VZn3Ga3 (space group R-3m) by GGA-PBEsol -> lowest optical phonon at the zone centre (negative if imaginary) 61.36 cm⁻¹, resistivity from phonons at 300 K (in the basal plane) 12.19 μΩ cm, resistivity from phonons at 300 K (along c) 18.72 μΩ cm, electron-phonon coupling constant λ 0.281, electrons' mean free path at 300 K 11.00 nm
AlInN2 (space group P-4m2), [100] axis strained uniaxially by +1% by SOGGA11 -> lowest optical phonon at the zone centre (negative if imaginary) 199.5 cm⁻¹
LaGa2Ge2 (space group P-3m1) by GGA-PBEsol -> lowest optical phonon at the zone centre (negative if imaginary) 73.70 cm⁻¹, resistivity from phonons at 300 K (in the basal plane) 28.84 μΩ cm, resistivity from phonons at 300 K (along c) 83.26 μΩ cm, electron-phonon coupling constant λ 0.551, electrons' mean free path at 300 K 5.559 nm
Y3Fe2Zn (space group P4/mmm) by GGA-PBEsol (remark: doubtful: it relaxed to a cell whose proportions differ from the given one's by over 8%) -> lowest optical phonon at the zone centre (negative if imaginary) 59.34 cm⁻¹
V7Ge (space group Pm-3) by GGA-PBEsol -> lowest optical phonon at the zone centre (negative if imaginary) 147.8 cm⁻¹
Zr2InC (space group R3m) by PET-MAD-S 1.6 (machine-learned potential) -> lowest optical phonon at the zone centre (negative if imaginary) 68.36 cm⁻¹
Mn2CoZn (space group P4mm), at 5 GPa by r²SCAN -> lowest optical phonon at the zone centre (negative if imaginary) 188.2 cm⁻¹
LuY3Ag2 (space group P4/mmm) by MACE-MPA-0 (machine-learned potential) -> lowest optical phonon at the zone centre (negative if imaginary) 55.77 cm⁻¹